## orthorhombic TiMoN₂ (titanium molybdenum nitride) [Imm2]
r²SCAN+rVV10 results
E_form: -1.30 eV/atom

## tetragonal intermetallic Ta₃W₅ReRu [P4mm]
r2SCAN results
E_form: -0.19 eV/atom